DFT results

Q: What does HISS give for hexagonal gadolinium sesquioxide (P-3m1) ((10-10)-plane biaxial strain: -3.6%, cell clamped out of plane)?
A: The lowest zone-center optical phonon frequency (negative if imaginary) is 119.5 1/cm.

Q: What does HSE06 give for anti-ReO3 tricopper nitride ((001) biaxial strain, ε = +1.5%)?
A: The lowest zone-center optical phonon frequency (negative if imaginary) is 104.2 1/cm.

Task: estimate the PET-MAD-S 1.6 (machine-learned potential) result for TiSiTa₂C₄ (P2/m).
Answer: lowest zone-center optical phonon frequency (negative if imaginary) 79.56 1/cm

Q: What does PBEsol give for zirconium gallium antimonide (Zr₂GaSb₃) (P-4m2) (shear strain of +2.4% between the [100] and [001] directions)?
A: The lowest zone-center optical phonon frequency (negative if imaginary) is 86.25 1/cm.

Task: estimate the r²SCAN result for Al₅As₄Sb (I-4m2) (+1% axial strain in the [001] direction).
Answer: lowest zone-center optical phonon frequency (negative if imaginary) 64.92 1/cm, isotropic average of the lattice thermal conductivity tensor at 300 K 47.75 W m⁻¹ K⁻¹, in-plane (⊥ c) lattice thermal conductivity at 300 K 56.68 W m⁻¹ K⁻¹ and isotropic average of the lattice thermal conductivity tensor at 300 K in the absence of isotopic disorder 48.29 W m⁻¹ K⁻¹

Q: What does MACE-MPA-0 (machine-learned potential) give for the Rh-Cu-Al compound Rh₄CuAl₅ (P-6m2)?
A: The lowest zone-center optical phonon frequency (negative if imaginary) is 51.04 1/cm.

Q: What does HSE06 give for Ba2CuZn (R3m)?
A: The lowest zone-center optical phonon frequency (negative if imaginary) is 37.21 1/cm.

Q: What does PET-MAD-S 1.6 (machine-learned potential) give for TaN (P-62m) (at 2 GPa)?
A: The lowest zone-center optical phonon frequency (negative if imaginary) is 163.6 1/cm.

Task: estimate the r²SCAN result for InGa₂P₂As (Imm2).
Answer: lowest zone-center optical phonon frequency (negative if imaginary) 70.94 1/cm, isotropic average of the lattice thermal conductivity tensor at 300 K 27.58 W m⁻¹ K⁻¹ and isotropic average of the lattice thermal conductivity tensor at 300 K in the absence of isotopic disorder 27.99 W m⁻¹ K⁻¹

Q: What does PET-OMat-S (machine-learned potential) give for Cd₃HgS₃Se (R3m)?
A: The lowest zone-center optical phonon frequency (negative if imaginary) is 33.80 1/cm, the isotropic average of the lattice thermal conductivity tensor at 300 K is 2.749 W m⁻¹ K⁻¹, the in-plane (⊥ c) lattice thermal conductivity at 300 K is 2.702 W m⁻¹ K⁻¹, the phonon thermal conductivity along the c-axis at 300 K is 2.842 W m⁻¹ K⁻¹ and the isotropic average of the lattice thermal conductivity tensor at 300 K in the absence of isotopic disorder is 2.778 W m⁻¹ K⁻¹.

Task: estimate the SevenNet-l3i5 (machine-learned potential) result for Cu₂HgSnS₂Se₂ (C2).
Answer: lowest zone-center optical phonon frequency (negative if imaginary) 38.31 1/cm

Q: What does rVV10 give for PbBrI (R-3m) (under an applied pressure of 3 GPa)?
A: The lowest zone-center optical phonon frequency (negative if imaginary) is 29.38 1/cm.

Task: estimate the PBEsol result for lutetium cobalt hydride (LuCoH₆) (R-3m).
Answer: lowest zone-center optical phonon frequency (negative if imaginary) 73.69 1/cm, direction-averaged optical dielectric constant 9.575, directionally averaged long-wavelength refractive index 3.094 and extraordinary minus ordinary refractive index 0.153

Task: estimate the r²SCAN result for the Ta-Mo compound TaMo₅ (Cmmm) ((001) biaxial strain, ε = +2%).
Answer: lowest zone-center optical phonon frequency (negative if imaginary) 154.0 1/cm

Q: What does PBEsol give for In₇N₂P₄As (R3m) (-2.25% strain along [11-20], no Poisson relaxation)?
A: The lowest zone-center optical phonon frequency (negative if imaginary) is 26.28 1/cm.

Task: estimate the PBEsol result for Sr2LuBiO6 (C2/m).
Answer: lowest zone-center optical phonon frequency (negative if imaginary) 63.79 1/cm, direction-averaged optical dielectric constant 4.945 and directionally averaged long-wavelength refractive index 2.224

Task: estimate the MACE-MPA-0 (machine-learned potential) result for Pb₃Cd₂SeTe₄ (R-3m).
Answer: lowest zone-center optical phonon frequency (negative if imaginary) 22.86 1/cm

Q: What does r²SCAN give for Cs₄SeS₅ (Cm) (using the Fr₄SeS₅ cell parameters)?
A: The lowest zone-center optical phonon frequency (negative if imaginary) is 27.43 1/cm, the direction-averaged optical dielectric constant is 3.488 and the directionally averaged long-wavelength refractive index is 1.868.

Task: estimate the PBEsol result for the Ru-Ir compound Ru₇Ir (P-6m2).
Answer: lowest zone-center optical phonon frequency (negative if imaginary) 67.76 1/cm, ab-plane electron-phonon resistivity at 300 K 6.941 μΩ·cm, phonon resistivity ρph parallel to c at T = 300 K 7.634 μΩ·cm, total EPC strength λ 0.411 and electron mean free path at 300 K 8.061 nm

Q: What does PET-MAD-S 1.6 (machine-learned potential) give for chalcopyrite zinc tin diarsenide ((001) biaxial strain, ε = +1%)?
A: The lowest zone-center optical phonon frequency (negative if imaginary) is 72.44 1/cm.

Task: estimate the PET-OMat-S (machine-learned potential) result for La2CoSi (R3m).
Answer: lowest zone-center optical phonon frequency (negative if imaginary) 61.24 1/cm

Q: What does r²SCAN give for FeRhSi2 (P4/mmm) (on the lattice of FeCoSi2)?
A: The lowest zone-center optical phonon frequency (negative if imaginary) is 181.4 1/cm.

Q: What does HSE06 give for cadmium mercury zinc selenide (Cd₂HgZnSe₄) (Cm) ((001) biaxial strain, ε = +1.6%)?
A: The lowest zone-center optical phonon frequency (negative if imaginary) is 31.16 1/cm.

Task: estimate the optPBE-vdW result for orthorhombic silicon(IV) sulfide (Ibam) (+1.5% axial strain in the [100] direction).
Answer: lowest zone-center optical phonon frequency (negative if imaginary) 74.38 1/cm